formula	symmetry	functional	net magnetic moment per formula unit [μB]
monoclinic WTiAu2O6	C2	r2SCAN+U	0.00